Calculated properties

compound, space group, method, remark, net magnetic moment [μB per formula unit]
HfVO4, R-3m, SCAN, another spin order may be lower, 1.00
Y3In, P6_3/mmc, r²SCAN, -, 1.83
Mn2Sn, I4/mmm, HSE, doubtful: it relaxed to a cell whose proportions differ from the given one's by over 8%; another spin order may be lower, 7.69
PtGa, P6/mmm, r²SCAN, -, 0.00
ThNI, R-3m, r²SCAN+rVV10, -, 0.00
LiNbO3-type MgGeO3, -, r²SCAN+rVV10, -, 0.00
MgAu2CoC, P4/mmm, rev-vdW-DF2, another spin order may be lower, 0.87
K2CoP4O12, Cc, r²SCAN+U, -, 3.00
Ti3CSb, Imma, r²SCAN, -, 0.00
Ga3AsSe3, R3m, r²SCAN+rVV10, -, 0.00
Th2AlSn, Fm-3m, r²SCAN, -, 1.31
Rb2CuAsSe4, Fddd, r²SCAN+rVV10, -, 0.00
SrIr5Ge3, Cmcm, r²SCAN, -, 0.00
MnPt11Ge24, P2/m, r²SCAN, the magnetic order is undecided, 0.00
Rb2WCl6, C2/m, r²SCAN+U+rVV10, -, 0.00
V7W2Mo2, C2/m, r²SCAN, -, 1.55
ErRhIn, P-62m, GGA-PBE, 4f moments left out, 0.00
Nb2SeS3, Pm, r²SCAN+rVV10, -, 0.00
KRb3NiHgO4, Amm2, GGA-PBE, another spin order may be lower, 2.0
SrEuCo4As4, Cmmm, r²SCAN, -, 10.07
Pt2GaSb, P-6m2, r²SCAN, -, 0.00
MnAu6CdAg, Cm, GGA-PBEsol, another spin order may be lower, 4.18
CeIrIn5, P4/mmm, r²SCAN, -, 0.00
CaCO2(SO4), C2/c, r²SCAN, -, 0.00
gamma-FeSi2, -, r²SCAN, -, 0.00
TiMn2Sn, Ama2, PW91, doubtful; another spin order may be lower, 3.00
Ti2RuSi, P31m, r²SCAN, -, 0.00
CaZn2O3, Amm2, r²SCAN, -, 0.00
CsBi2BS5, P2_1/m, r²SCAN+rVV10, -, 0.00
Sc2Nb3VN6, P63/mcm, GGA-PBEsol, -, 2.00
Sr2PdWO6, Fm-3m, r²SCAN, -, 0.00
Tl3AsTe3, R3m, r²SCAN, -, 0.00